orthorhombic NaFePO₄ (space group Pnma) was studied in r²SCAN, where its volume of the conventional unit cell (28 atoms) equals 308.8 Å³.
tetragonal Rh₂ZnMg (space group P4/mmm) was studied in LDA, where its volume of the unit cell equals 54.20 Å³ and its number of atoms in the cell equals 4.
Within MACE-MPA-0 (machine-learned potential), MnFePtPd (space group P4mm) is found to have a conventional cell volume (Z = 1) of 58.90 Å³.
rhombohedral In₄GaN₂Sb₃ (space group R3m) was studied in r²SCAN, where its unit-cell volume (hexagonal axes, Z = 3) equals 757.1 Å³.
orthorhombic NaLaZr₂O₆ (space group Amm2) was studied in MACE-MPA-0 (machine-learned potential), where its conventional cell volume equals 292.0 Å³ and its number of atoms in the cell equals 20.
tetragonal RuCoIr₂Si₈ (space group P4mm) was studied in MACE-MPA-0 (machine-learned potential), where its volume of the conventional unit cell (Z = 1) equals 178.2 Å³.
Mo2S3 (space group P21/m) was studied in r2SCAN+D4, where its unit cell volume (Z = 2) equals 164.8 Å³.
tetragonal Mg₂SnO₄ (space group P4₁22) was studied in r²SCAN, where its volume of the unit cell equals 322.8 Å³, its number of atoms in the cell equals 28 and its volume per atom equals 11.53 Å³.
Within HSE06+D3, double perovskite Sr₂CaWO₆ (space group P2₁/c) is found to have a volume of the conventional unit cell (Z = 2) of 268.8 Å³ and a volume per atom of 13.44 Å³.
Within PET-OMATPES (a learned potential that was trained on r2SCAN), at its own relaxed structure and not DFT's, 1T-ZrS₂ (space group P3̄m1) is found to have a unit cell volume of 72.42 Å³ and a number of formula units Z of 1.
orthorhombic Ba₄In₂Ti₂O₁₁ (space group Fmm2) was studied in HSE06, where its cell volume (76 atoms) equals 1150 Å³.
Within r²SCAN, Mg2Ga (space group P-62c) is found to have a unit cell volume (Z = 6) of 353.9 Å³.
Within r²SCAN, triclinic Al₇P₄Sb₂As (space group P1) is found to have a unit-cell volume of 323.5 Å³ and a number of atoms in the cell of 14.
double perovskite Sr₂AlNbO₆ was studied in r²SCAN, where its cell volume V equals 472.3 Å³, its number of atoms in the cell equals 40 and its volume per atom equals 11.81 Å³.
Within PET-OMAD-S (machine-learned potential), D022 NbAl₃ (space group I4/mmm) is found to have a conventional cell volume (8 atoms) of 125.2 Å³.
Within r²SCAN, CaCdZnO3 (space group P21/m) is found to have a unit cell volume of 144.5 Å³ and a number of formula units Z of 2.